First-principles data

At the r²SCAN level, Dy2Fe17C3 [R-3m] shows a cell volume (hexagonal axes, 66 atoms) of 821.0 Å³. At the GGA-PBEsol level, Sc2ZrNiAu2Al3 [Amm2] shows a cell volume of 309.4 Å³ and a number of formula units Z of 2. According to r²SCAN+rVV10, AgMgGaSe₃ [C222₁, No. 20] has a cell volume (Z = 4) of 598.6 Å³ and a volume per atom of 24.94 Å³. At the r²SCAN level, ScNbN₂ [P6₃/mmc, No. 194] shows a cell volume (Z = 2) of 86.32 Å³. At the GGA-PBEsol level, Fe₁₄AlSn [Cmmm, No. 65] shows a cell volume (Z = 2) of 370.4 Å³. At the LDA level, VTe2 [Pa-3] shows a cell volume of 283.5 Å³ and a number of formula units Z of 4. According to HSEsol, Nb₂VMn [Fm3̄m, No. 225] has a cell volume of 229.1 Å³ and a number of atoms in the cell of 16. According to SevenNet-0 (machine-learned potential), PtCu₂Al [F4̄3m, No. 216] has a cell volume of 213.0 Å³, a number of formula units Z of 4 and a volume per atom of 13.31 Å³. At the HISS level, Cu₂HgSiSTe₂Se [Cm, No. 8] shows a cell volume (Z = 2) of 391.2 Å³ and a volume per atom of 24.45 Å³. At the r²SCAN level, BaSrSTe [R3m, No. 160] shows a cell volume (hexagonal axes) of 422.7 Å³, a number of formula units Z of 3 and a volume per atom of 35.23 Å³. According to r²SCAN, Sr₄As₂N [I4/mmm, No. 139] has a cell volume of 395.6 Å³ and a number of atoms in the cell of 14. According to GGA-PBEsol, MoCoSi [Pnma, No. 62] has a cell volume of 147.2 Å³, a number of atoms in the cell of 12 and a volume per atom of 12.27 Å³. At the r²SCAN level, CrZn₂Ga [P4/mmm, No. 123] shows a cell volume (Z = 1) of 57.24 Å³ and a volume per atom of 14.31 Å³. At the GGA-PBEsol level, ordered GaAs₀.₈Sb₀.₂ [I4̄m2, No. 119] shows a cell volume (20 atoms) of 476.7 Å³. At the SCAN level, MgHf₂C [R3m, No. 160] shows a cell volume (hexagonal axes, Z = 3) of 214.4 Å³. At the r²SCAN level, ordered MgRh₂Sn₀.₅Ge₀.₅ [P4/mmm, No. 123] shows a cell volume (8 atoms) of 117.5 Å³ and a volume per atom of 14.69 Å³. At the HISS+SOC level, LiScZrCoCu2Al3 [Pm] shows a cell volume of 141.7 Å³ and a number of formula units Z of 1. According to GGA-PBEsol, niobium (Nb) [Im3̄m, No. 229] has a cell volume of 34.97 Å³ and a number of atoms in the cell of 2. At the r²SCAN level, LiAu₂Ga [Fm3̄m, No. 225] shows a cell volume of 248.0 Å³ and a number of atoms in the cell of 16. At the LDA level, zincblende Si₀.₅Ge₀.₅ [F4̄3m, No. 216] shows a cell volume of 168.8 Å³, a number of atoms in the cell of 8 and a volume per atom of 21.10 Å³. At the r²SCAN+U level, Ba₃Ni₂PtO₉ [P6₃/mmc, No. 194] shows a cell volume (30 atoms) of 417.6 Å³. According to HSE, CdIn2SiAs4 [I-42m] has a cell volume of 418.5 Å³ and a number of formula units Z of 2. At the r²SCAN level, Cu₃SbSe₄ [I4̄2m, No. 121] shows a cell volume of 362.2 Å³ and a number of atoms in the cell of 16. At the r²SCAN level, Ga2Al3PBi4 [R3m] shows a cell volume (hexagonal axes) of 886.8 Å³, a number of formula units Z of 3 and a volume per atom of 29.56 Å³. According to PET-OMAD-S (machine-learned potential), ordered In₀.₂Al₀.₈As₀.₆P₀.₄ [Imm2, No. 44] has a cell volume of 456.3 Å³ and a number of atoms in the cell of 20. According to MACE-MPA-0 (machine-learned potential), Sc₆CuGa₂ [P6̄2m, No. 189] has a cell volume (9 atoms) of 186.5 Å³. According to HSE, LaCu [P6₃/mmc, No. 194] has a cell volume of 215.7 Å³, a number of formula units Z of 4 and a volume per atom of 26.96 Å³. At the r²SCAN level, Rh₇Ir₂Au [P4/mmm, No. 123] shows a cell volume of 142.0 Å³, a number of atoms in the cell of 10 and a volume per atom of 14.20 Å³. According to GGA-PBEsol, Ti2MnIr2PdMg2 [P-4m2] has a cell volume (8 atoms) of 114.9 Å³ and a volume per atom of 14.37 Å³. At the rigid-ion Morse (force field) level, Li₈GeO₆ [R3̄, No. 148] shows a cell volume (hexagonal axes, 45 atoms) of 372.9 Å³ and a volume per atom of 8.287 Å³. According to r²SCAN+SOC, Zn₄SnSe₅ [I4/mmm, No. 139] has a cell volume (20 atoms) of 410.1 Å³. According to GGA-PBEsol, Al₃N₂As [I4̄m2, No. 119] has a cell volume (12 atoms) of 164.2 Å³.